crystal	space group	theory	remark	result
hexagonal Ba6BiGePt	P-6	DFT (r2SCAN)	-	total spin moment per formula unit 0.00 μB
tetragonal CrMoPt8	P4/m	AM05	another spin order may be lower	net magnetic moment per f.u. 1.37 Bohr magnetons